{"compound": "CuF₃", "space_group": "R3̄c, rhombohedral", "method": "DFT (r2SCAN)", "isochoric heat capacity (50 K) [J/(mol K)]": 9.6, "isochoric heat capacity (100 K) [J/(mol K)]": 33.6, "isochoric heat capacity (200 K) [J/(mol K)]": 66.4, "isochoric heat capacity (298 K) [J/(mol K)]": 81.2, "isochoric heat capacity (600 K) [J/(mol K)]": 94.4, "isochoric heat capacity (1000 K) [J/(mol K)]": 97.6}
{"compound": "WVTe4", "space_group": "Cm", "method": "PBEsol+DMFT", "electronic heat capacity coefficient γ [mJ/(mol K²)]": 7.350}
{"compound": "Nb₂CSTe", "space_group": "P3m1, trigonal", "method": "PBEsol+DMFT", "electronic heat capacity coefficient γ [mJ/(mol K²)]": 2.860}
{"compound": "HfZrN", "space_group": "P3m1, trigonal", "method": "a learned potential, harmonic, at constant volume, without any electrons' part, on a structure that the potential relaxed and DFT didn't", "harmonic heat capacity at 298 K by a learned potential [J/(mol K)]": 63.6}
{"compound": "Li3DySb2", "space_group": "P-3m1", "method": "DFT (r2SCAN)", "remark": "4f levels left out", "energy above hull [meV/atom]": 0.0, "states at Fermi level [per eV per atom]": 0.012, "unenhanced Sommerfeld coefficient [mJ/(mol K²)]": 0.18, "density [g/cm³]": 5.57, "formation energy with spin-orbit coupling [eV/atom]": -0.968}
{"compound": "Pd7AgP2", "space_group": "I4/mmm", "method": "DFT (r2SCAN)", "energy above hull [meV/atom]": 53, "cohesive energy [eV/atom]": 4.22, "states at Fermi level [per eV per atom]": 0.46, "unenhanced Sommerfeld coefficient [mJ/(mol K²)]": 10.8, "density [g/cm³]": 9.93}
{"compound": "BaMn₂O₄", "space_group": "P2₁/m, monoclinic", "method": "a learned potential, harmonic, at constant volume, on a structure that the potential relaxed and DFT didn't", "harmonic heat capacity at 298 K by a learned potential [J/(mol K)]": 137.9}
{"compound": "In", "space_group": "P4₁32, cubic", "experiment": "In (I4/mmm): cohesive energy 58 kcal/mol (298 K), Sommerfeld coefficient 1.672 mJ/(mol K²); In (distorted cubic close-packed, I4/mmm): density 7.29 g/cm³ (298 K)", "method": "DFT (r2SCAN)", "cohesive energy [eV/atom]": 2.38, "states at Fermi level [per eV per atom]": 0.40, "unenhanced Sommerfeld coefficient [mJ/(mol K²)]": 0.94, "density [g/cm³]": 7.04}
{"compound": "Sc4C2Se", "space_group": "Cmcm", "method": "DFT (r2SCAN)", "energy above hull [meV/atom]": 24, "cohesive energy [eV/atom]": 5.87, "states at Fermi level [per eV per atom]": 0.37, "unenhanced Sommerfeld coefficient [mJ/(mol K²)]": 6.02, "density [g/cm³]": 4.16}
{"compound": "Rh3Pt", "space_group": "P63/mmc", "system": "(0001) surface, 4.4 Å film", "method": "PBEsol+DMFT", "electronic heat capacity coefficient γ [mJ/(mol K²)]": 20.888}
{"compound": "Si₀.₇₆Ba₀.₁₄Al₀.₁O₁.₄₁N₀.₂₇ glass", "method": "r2SCAN+rVV10", "remark": "a learned potential made the glass", "vibrational entropy at 300 K [k_B per atom]": 1.85, "zero-point energy [meV/atom]": 98.2}
{"compound": "Th₄AmO₁₀", "space_group": "I4/mmm, tetragonal", "method": "DFT (r2SCAN)", "energy above hull [meV/atom]": 21, "cohesive energy [eV/atom]": 7.58, "states at Fermi level [per eV per atom]": 0.11, "unenhanced Sommerfeld coefficient [mJ/(mol K²)]": 3.9, "density [g/cm³]": 10.27, "formation energy with spin-orbit coupling [eV/atom]": -3.978}
{"compound": "V₅Sb₄", "space_group": "I4/m, tetragonal", "method": "DFT (r2SCAN)", "specific heat at 300 K [J/(g K)]": 0.291, "electrons part of heat capacity [J/(mol K)]": 2.7}
{"compound": "CdHPO3", "space_group": "R-3", "method": "DFT (r2SCAN)", "vibrational entropy (50 K) [J/(mol K)]": 10.8, "vibrational entropy (100 K) [J/(mol K)]": 34.2, "vibrational entropy (200 K) [J/(mol K)]": 76.8, "vibrational entropy (298 K) [J/(mol K)]": 110.4, "vibrational entropy (600 K) [J/(mol K)]": 186.0, "vibrational entropy (1000 K) [J/(mol K)]": 252.0}
{"compound": "Sc2TeSe2", "space_group": "Immm", "method": "first-order quasi-harmonic phonons in HSE06 (with r2SCAN's k-mesh correction)", "mean linear thermal expansion at 300 K by HSE06 [10⁻⁶/K]": 10.7, "mean linear thermal expansion from 300 to 1000 K by HSE06 [10⁻⁶/K]": 11.1, "mean Grüneisen parameter at 300 K by HSE06": 0.96, "thermal pressure coefficient at 300 K by HSE06 [MPa/K]": 1.40, "Reuss bulk modulus at 300 K by HSE06 [GPa]": 43.0, "heat capacity at constant pressure at 300 K by HSE06 [J/(mol K)]": 119.5}
{"compound": "Ca₂HfTaN₄", "space_group": "P2/m, monoclinic", "method": "DFT (r2SCAN)", "energy above hull [meV/atom]": 2, "cohesive energy [eV/atom]": 6.34, "states at Fermi level [per eV per atom]": 0.19, "unenhanced Sommerfeld coefficient [mJ/(mol K²)]": 3.60, "density [g/cm³]": 8.26, "formation energy with spin-orbit coupling [eV/atom]": -1.628}